r2SCAN and r2SCAN+rVV10 predicts that tungsten molybdenum sulfide (WMo₂S₆) (space group P3m1, trigonal) (remark: signs depend on the cell's orientation) has a Pockels tensor component r22 of 0.15 pm/V, a Pockels tensor component r51 of -0.04 pm/V, a Pockels tensor component r13 of -0.02 pm/V and a Pockels tensor component r33 of 0.02 pm/V. DFT (r2SCAN) gives Ba3Ga3TaSi2O14 (space group P321) (remark: signs depend on the cell's orientation) a Pockels tensor component r11 of 1.00 pm/V and a Pockels tensor component r41 of 0.35 pm/V. DFT (r2SCAN) gives PdSi3P4 (space group I-42m) (remark: signs depend on the cell's orientation) a Pockels tensor component r41 of 0.49 pm/V and a Pockels tensor component r63 of -0.10 pm/V. r2SCAN and r2SCAN+rVV10 predicts that magnesium indium sulfide (Mg₃In₂S₆) (space group R3, rhombohedral) (remark: signs depend on the cell's orientation) has a Pockels tensor component r13 of 1.70 pm/V, a Pockels tensor component r11 of -1.63 pm/V, a Pockels tensor component r33 of -0.77 pm/V, a Pockels tensor component r51 of 0.67 pm/V, a Pockels tensor component r22 of -0.14 pm/V and a Pockels tensor component r41 of 0.08 pm/V. DFT (r2SCAN) predicts that lanthanum niobium oxide (LaNb₃O₉) (space group C2, monoclinic) (remark: signs depend on the cell's orientation) has a Pockels tensor component r52 of 1.70 pm/V and a Pockels tensor component r41 of -1.35 pm/V. DFT (r2SCAN) predicts that Al₈SbAs₇ (space group F4̄3m, cubic) (remark: signs depend on the cell's orientation) has a Pockels tensor component r41 of 1.01 pm/V. DFT (r2SCAN) gives lanthanum tungsten oxide (La₂WO₆) (space group P2₁2₁2₁, orthorhombic) (remark: signs depend on the cell's orientation) a Pockels tensor component r41 of -0.23 pm/V, a Pockels tensor component r52 of -0.12 pm/V and a Pockels tensor component r63 of -0.04 pm/V. DFT (r2SCAN) gives BaBPO5 (space group P3121) (remark: signs depend on the cell's orientation) a Pockels tensor component r11 of 0.31 pm/V and a Pockels tensor component r41 of -0.28 pm/V. DFT (r2SCAN) gives hafnium zirconium oxide (Hf₃ZrO₈) (space group P1, triclinic) (remark: signs depend on the cell's orientation) a Pockels tensor component r11 of -0.24 pm/V, a Pockels tensor component r13 of 0.23 pm/V, a Pockels tensor component r63 of -0.17 pm/V, a Pockels tensor component r51 of 0.16 pm/V, a Pockels tensor component r21 of -0.13 pm/V and a Pockels tensor component r41 of -0.12 pm/V. r2SCAN and r2SCAN+rVV10 predicts that zirconium tin selenide (ZrSnSe₄) (space group Imm2, orthorhombic) (remark: signs depend on the cell's orientation) has a Pockels tensor component r51 of 6.90 pm/V, a Pockels tensor component r33 of 3.24 pm/V, a Pockels tensor component r23 of 3.18 pm/V, a Pockels tensor component r13 of 1.56 pm/V and a Pockels tensor component r42 of 0.55 pm/V. DFT (r2SCAN) predicts that BaCu2SiSeS3 (space group P1) (remark: signs depend on the cell's orientation) has a Pockels tensor component r32 of 2.65 pm/V, a Pockels tensor component r22 of -2.11 pm/V, a Pockels tensor component r53 of 1.68 pm/V, a Pockels tensor component r43 of 1.63 pm/V, a Pockels tensor component r31 of 1.47 pm/V and a Pockels tensor component r61 of -1.32 pm/V. r2SCAN and r2SCAN+rVV10 predicts that ZnGa2Te2S2 (space group P1) (remark: signs depend on the cell's orientation) has a Pockels tensor component r23 of -1.19 pm/V, a Pockels tensor component r42 of -1.18 pm/V, a Pockels tensor component r33 of -1.12 pm/V, a Pockels tensor component r11 of 0.86 pm/V, a Pockels tensor component r53 of 0.67 pm/V and a Pockels tensor component r21 of -0.39 pm/V. DFT (r2SCAN) predicts that Na₃VO₄·3H₂O (space group R3, rhombohedral) (remark: signs depend on the cell's orientation) has a Pockels tensor component r22 of -2.76 pm/V, a Pockels tensor component r33 of -2.50 pm/V, a Pockels tensor component r11 of -1.55 pm/V, a Pockels tensor component r51 of 0.42 pm/V, a Pockels tensor component r41 of 0.38 pm/V and a Pockels tensor component r13 of 0.27 pm/V. r2SCAN and r2SCAN+rVV10 predicts that BaAu2GeSe3S (space group P1) (remark: signs depend on the cell's orientation) has a Pockels tensor component r63 of 0.90 pm/V, a Pockels tensor component r22 of 0.82 pm/V, a Pockels tensor component r42 of -0.80 pm/V, a Pockels tensor component r43 of 0.70 pm/V, a Pockels tensor component r32 of 0.63 pm/V and a Pockels tensor component r11 of 0.61 pm/V. DFT (r2SCAN) predicts that MgCaSrSi₂O₇ (space group P2₁, monoclinic) (remark: signs depend on the cell's orientation) has a Pockels tensor component r61 of -0.04 pm/V and a Pockels tensor component r52 of 0.02 pm/V. DFT (r2SCAN) gives ZnCu₂SiTeS₃ (space group Cm, monoclinic) (remark: signs depend on the cell's orientation) a Pockels tensor component r62 of -0.54 pm/V, a Pockels tensor component r21 of -0.45 pm/V, a Pockels tensor component r42 of 0.20 pm/V and a Pockels tensor component r23 of -0.20 pm/V. r2SCAN and r2SCAN+rVV10 predicts that AsPS₃ (space group Ima2, orthorhombic) (remark: signs depend on the cell's orientation) has a Pockels tensor component r33 of 8.06 pm/V, a Pockels tensor component r42 of -2.80 pm/V, a Pockels tensor component r51 of -0.83 pm/V, a Pockels tensor component r23 of -0.28 pm/V and a Pockels tensor component r13 of -0.04 pm/V. DFT (r2SCAN) gives NbZnLaBaO₆ (space group P1, triclinic) (remark: signs depend on the cell's orientation) a Pockels tensor component r33 of -8.99 pm/V, a Pockels tensor component r62 of 5.19 pm/V, a Pockels tensor component r61 of -4.97 pm/V, a Pockels tensor component r51 of 4.94 pm/V, a Pockels tensor component r22 of 4.60 pm/V and a Pockels tensor component r43 of -3.22 pm/V. r2SCAN and r2SCAN+rVV10 gives molybdenum ditelluride (MoTe₂) (space group P6̄m2, hexagonal) (remark: signs depend on the cell's orientation) a Pockels tensor component r22 of -0.18 pm/V. DFT (r2SCAN) gives barium palladium tungsten oxide (BaPdWO₆) (space group P312, trigonal) (remark: signs depend on the cell's orientation) a Pockels tensor component r22 of 1.52 pm/V and a Pockels tensor component r41 of -0.78 pm/V. DFT (r2SCAN) gives BaMg3GeN4 (space group Cm) (remark: signs depend on the cell's orientation) a Pockels tensor component r31 of -2.92 pm/V, a Pockels tensor component r62 of 2.89 pm/V, a Pockels tensor component r53 of -2.20 pm/V, a Pockels tensor component r51 of 1.73 pm/V, a Pockels tensor component r21 of 1.50 pm/V and a Pockels tensor component r13 of 1.10 pm/V. DFT (r2SCAN) predicts that half-Heusler SnCoV (remark: signs depend on the cell's orientation) has a Pockels tensor component r41 of -2.13 pm/V. DFT (r2SCAN) predicts that CuAlS2 (space group P-4m2) (remark: signs depend on the cell's orientation) has a Pockels tensor component r13 of -0.79 pm/V and a Pockels tensor component r51 of -0.24 pm/V. DFT (r2SCAN) predicts that Pb3Zn3WO6(PO4)2 (space group P321) (remark: signs depend on the cell's orientation) has a Pockels tensor component r11 of 6.19 pm/V and a Pockels tensor component r41 of 0.38 pm/V. DFT (r2SCAN) predicts that strontium scandium aluminum oxide (Sr₂ScAlO₅) (space group Ima2, orthorhombic) (remark: signs depend on the cell's orientation) has a Pockels tensor component r33 of -2.19 pm/V, a Pockels tensor component r13 of 0.87 pm/V, a Pockels tensor component r42 of 0.28 pm/V, a Pockels tensor component r51 of 0.27 pm/V and a Pockels tensor component r23 of -0.17 pm/V. DFT (r2SCAN) gives ScNbIr2Sb2 (space group Pmn21) (remark: signs depend on the cell's orientation) a Pockels tensor component r33 of 0.58 pm/V, a Pockels tensor component r13 of 0.51 pm/V, a Pockels tensor component r51 of 0.34 pm/V, a Pockels tensor component r42 of -0.17 pm/V and a Pockels tensor component r23 of -0.15 pm/V. DFT (r2SCAN) gives zinc oxide (ZnO) (space group P6₃mc, hexagonal) (remark: signs depend on the cell's orientation) a Pockels tensor component r33 of 4.28 pm/V, a Pockels tensor component r13 of -2.13 pm/V and a Pockels tensor component r51 of -2.04 pm/V. DFT (r2SCAN) gives VZn₂IO₇ (space group Pc, monoclinic) (remark: signs depend on the cell's orientation) a Pockels tensor component r13 of -1.61 pm/V, a Pockels tensor component r62 of 0.88 pm/V, a Pockels tensor component r53 of -0.53 pm/V and a Pockels tensor component r11 of 0.03 pm/V. r2SCAN and r2SCAN+rVV10 gives TeSe₅ (space group C2, monoclinic) (remark: signs depend on the cell's orientation) a Pockels tensor component r52 of 0.65 pm/V and a Pockels tensor component r41 of 0.28 pm/V. DFT (r2SCAN) predicts that PtSiS (space group Pca2₁, orthorhombic) (remark: signs depend on the cell's orientation) has a Pockels tensor component r23 of 0.45 pm/V, a Pockels tensor component r33 of -0.45 pm/V, a Pockels tensor component r13 of 0.15 pm/V, a Pockels tensor component r42 of -0.03 pm/V and a Pockels tensor component r51 of 0.00 pm/V. DFT (r2SCAN) predicts that gittinsite (ZrCaSi₂O₇) (remark: signs depend on the cell's orientation) has a Pockels tensor component r12 of -0.21 pm/V and a Pockels tensor component r61 of 0.13 pm/V. r2SCAN and r2SCAN+rVV10 gives barium bismuth indium sulfide (Ba₂BiInS₅) (space group Cmc2₁, orthorhombic) (remark: signs depend on the cell's orientation) a Pockels tensor component r51 of -3.84 pm/V, a Pockels tensor component r33 of -1.37 pm/V, a Pockels tensor component r42 of -0.86 pm/V, a Pockels tensor component r23 of -0.77 pm/V and a Pockels tensor component r13 of 0.20 pm/V.